Calculated properties

* intermetallic Li₂AgAl [F4̄3m, cubic]: BLYP unit cell volume 262.0 Å³, number of formula units Z 4, volume per atom 16.38 Å³
* Be₂SeS [P4̄m2, tetragonal]: GGA-PBEsol unit cell volume (4 atoms) 62.04 Å³, volume per atom 15.51 Å³